r2SCAN with spin–orbit coupling predicts that holes in orthorhombic MgSiN2 (Pna21) has a Seebeck coefficient at 900 K (doping 1e+18 per cm³) of 789 μV/K, a Seebeck coefficient at 900 K (doping 1e+19 per cm³) of 591 μV/K, a Seebeck coefficient at 900 K (doping 1e+20 per cm³) of 394 μV/K and a Seebeck coefficient at 900 K (doping 1e+21 per cm³) of 202 μV/K.
r2SCAN with spin–orbit coupling predicts that CB electrons in orthorhombic Sr2MgBiP (Cmc21) (remark: The undoped crystal's own electrons and holes change the coefficient by 10 μV/K or more up to 10¹⁸ per cm³ at 900 K, and the second set's often at heavier doping and lower temperature too. Those values hang on the gap, and on giving electrons and holes the same relaxation time. r2SCAN usually makes a gap too narrow. HSE06 gives these bands a gap of 0.95 eV) has a Seebeck coefficient at 900 K (doping 1e+18 per cm³) of -481 μV/K, a Seebeck coefficient at 900 K (doping 1e+19 per cm³) of -353 μV/K, a Seebeck coefficient at 900 K (doping 1e+20 per cm³) of -176 μV/K and a Seebeck coefficient at 900 K (doping 1e+21 per cm³) of -72 μV/K.